First-principles data

Compound, Space group, Method, Remark, Result
Ba3InS4Cl, I4/mcm, PBEsol, -, unit cell volume 976.7 Å³; number of formula units Z 4
YbPt2Si2, I4/mmm, PBEsol, -, conventional cell volume 169.0 Å³; number of atoms in the cell 10
TlCd2Se3, P1, r2SCAN+rVV10, -, cell volume V 353.4 Å³; number of formula units Z 2
BaZnCl4, I41/a, r2SCAN+rVV10, -, unit cell volume 657.8 Å³; number of formula units Z 4; volume per atom 27.41 Å³
HfGeSn4N8, Pm, PBEsol, -, cell volume V 221.1 Å³; number of formula units Z 1; volume per atom 15.80 Å³
Ti8Si5Ge3, P2/m, PBEsol, -, cell volume V 235.5 Å³; number of atoms in the cell 16
MnFe3PtNi3, Imm2, r²SCAN, -, cell volume 195.2 Å³; number of atoms in the cell 16
pyrite-type manganese ditelluride, Pa-3, AM05, -, cell volume 256.7 Å³; number of atoms in the cell 12
hcp hafnium, -, SevenNet-l3i5 (machine-learned potential), -, volume of the conventional unit cell (2 atoms) 44.93 Å³
SbB3N4, Cm, r²SCAN, -, conventional cell volume (Z = 2) 158.8 Å³
Ta8Nb2Pd, C2/m, PBEsol, -, volume of the unit cell (Z = 2) 381.0 Å³
BaVN3, Cmcm, PET-MAD-S 1.6 (machine-learned potential), -, conventional cell volume (Z = 4) 313.9 Å³; volume per atom 15.69 Å³
Sc6Si2TeSe3, C2, PBEsol, doubtful: it relaxed to a cell whose proportions differ from the given one's by over 8%, cell volume 492.4 Å³; number of formula units Z 2; volume per atom 20.52 Å³
Al2Cu3, R-3m, PBEsol, -, "cell volume (hexagonal axes, Z = 3) 196.1 Å³; volume per atom 13.07 Å³"
Mg3Pt3Sn2Ge, Imm2, r²SCAN, -, unit cell volume 360.0 Å³; number of formula units Z 2
W2Mo2Ge3Si5, P4mm, HSE06, -, volume of the unit cell 166.7 Å³; number of formula units Z 1
Ba2CoO3, Immm, PBEsol, -, unit cell volume (Z = 2) 193.2 Å³; volume per atom 16.10 Å³
PtNiSi4, R-3m, PET-OMat-S (machine-learned potential), -, "unit-cell volume (hexagonal axes, 18 atoms) 269.1 Å³"
Al6O, R-3m, MACE-MPA-0 (machine-learned potential), -, "unit cell volume (hexagonal axes, 42 atoms) 909.6 Å³"
Ca2AsI, R-3m, r2SCAN+rVV10, -, volume of the unit cell (hexagonal axes) 365.0 Å³; number of atoms in the cell 12; volume per atom 30.42 Å³
SbAl3N2P2, P3m1, PBEsol, -, unit cell volume (8 atoms) 123.5 Å³
NbSiC2, P63mc, PET-OMAD-S (machine-learned potential), -, conventional cell volume 97.56 Å³; number of formula units Z 2
GeSi5N8, I-4, PBEsol, -, cell volume V 276.8 Å³; number of formula units Z 2; volume per atom 9.884 Å³
yttrium chromite, R3c, r2SCAN+U, -, cell volume (hexagonal axes) 333.3 Å³; number of formula units Z 6; volume per atom 11.11 Å³